First-principles data

| Formula | Space group | Method | Result |
|---|---|---|---|
| Ag3Fe(AsO4)2 | C2/m | r2SCAN+U | average Ag Bader charge 0.70 e; average Fe Bader charge 2.02 e; average As Bader charge 2.80 e; average O Bader charge -1.22 e |
| Y5Co2 | C2/c | DFT (r2SCAN) | volume 25 Å^3/atom |